* As<sub>2</sub>Ba<sub>2</sub>Mg<sub>2</sub>O [P6<sub>3</sub>/mmc]: r2SCAN+rVV10 cell volume 346.1 Å³, number of formula units Z 2
* GaInNi<sub>2</sub>O<sub>5</sub> [P-1]: r2SCAN+U cell volume 787.0 Å³, number of formula units Z 8
* cubic MoO<sub>3</sub>Pb: DFT (PBEsol) cell volume 62.58 Å³, number of atoms in the cell 5
* CdSSe4 [Pmn21]: DFT (PBE) cell volume (Z = 2) 433.9 Å³, volume per atom 36.16 Å³
* TaNbP2 [Pmma]: DFT (PBEsol) cell volume 125.8 Å³, number of atoms in the cell 8
* barium hexafluorotitanate [Fm-3m]: DFT-LDA cell volume (32 atoms) 677.9 Å³
* Cs2TlBiCl6 [Fm-3m]: r2SCAN+rVV10 cell volume 1449 Å³, number of formula units Z 4
* CrO<sub>7</sub>P<sub>2</sub> [P-1]: r2SCAN+U cell volume (10 atoms) 122.3 Å³
* lithium tartrate [C222<sub>1</sub>]: r2SCAN+rVV10 cell volume (64 atoms) 593.3 Å³
* HfPt<sub>6</sub>Sr<sub>3</sub>Ti<sub>2</sub> [Cmmm]: DFT (r2SCAN) cell volume 487.7 Å³, number of atoms in the cell 24
* BiFeSbSc<sub>3</sub>Ti<sub>3</sub> [P-6]: DFT (PBEsol) cell volume (9 atoms) 176.9 Å³
* PbSc2S4 [Pnma]: DFT (r2SCAN) cell volume (Z = 4) 607.3 Å³, volume per atom 21.69 Å³
* Ca4TeSeS2 [R-3m]: DFT (r2SCAN) cell volume (hexagonal axes) 624.2 Å³, number of formula units Z 3
* Br<sub>6</sub>CaRbSb [P312]: HISS+SOC cell volume (9 atoms) 359.5 Å³
* CSiSn<sub>2</sub> [R3m]: PET-OMAD-S (machine-learned potential) cell volume (hexagonal axes) 455.6 Å³, number of formula units Z 6
* 4H-ZnS [P63mc]: SevenNet-0 (machine-learned potential) cell volume 162.0 Å³, number of formula units Z 4
* Co<sub>5</sub>Fe<sub>2</sub>Ti [I4/mmm]: DFT (r2SCAN) (remark: doubtful) cell volume 187.8 Å³, number of formula units Z 2
* In<sub>3</sub>Se [Imma]: r2SCAN+rVV10 cell volume (Z = 4) 422.9 Å³
* S<sub>3</sub>SeSn<sub>2</sub> [C2]: DFT (PBEsol) cell volume 339.7 Å³, number of atoms in the cell 12
* AgCu2AsO4 [C2/c]: r2SCAN+rVV10 cell volume 401.3 Å³, number of atoms in the cell 32
* lanthanum vanadate [Cmce]: DFT (r2SCAN) cell volume 723.4 Å³, number of atoms in the cell 48
* ClI<sub>5</sub>Mn<sub>2</sub> [Amm2]: r2SCAN+rVV10 cell volume 530.4 Å³, number of formula units Z 2
* AlBrS [P3m1]: PET-OMat-S+D3(BJ) (machine-learned potential) cell volume (Z = 1) 65.25 Å³
* AlGa<sub>2</sub>In<sub>2</sub>P<sub>5</sub> [Imm2]: PET-OMat-S (machine-learned potential) cell volume 458.4 Å³, number of formula units Z 2
* Mg<sub>5</sub>PrPt<sub>2</sub> [Immm]: DFT (r2SCAN) cell volume 343.8 Å³, number of formula units Z 2
* A15 V3Ir [Pm-3n]: RPBE cell volume (Z = 2) 111.4 Å³
* Ir<sub>2</sub>K<sub>2</sub>O<sub>9</sub>Sr<sub>2</sub> [P321]: DFT (r2SCAN) cell volume (Z = 1) 214.2 Å³, volume per atom 14.28 Å³
* N<sub>4</sub>Se<sub>4</sub>Zr<sub>5</sub> [P2/m]: DFT (r2SCAN) cell volume (Z = 1) 231.0 Å³
* alpha-NbPt<sub>3</sub>: PET-OMat-S (machine-learned potential) cell volume (8 atoms) 127.6 Å³
* MgSc5Cu3Ni3 [Imm2]: PET-OMat-S (machine-learned potential) cell volume 389.5 Å³, number of atoms in the cell 24
* Rb<sub>2</sub>(OH)<sub>2</sub>·H<sub>2</sub>O [Amm2]: r2SCAN+rVV10 cell volume (18 atoms) 219.8 Å³
* O<sub>3</sub>S<sub>3</sub>Ti<sub>2</sub>Y<sub>2</sub> [P-4m2]: DFT (PBEsol) cell volume 165.8 Å³, number of atoms in the cell 10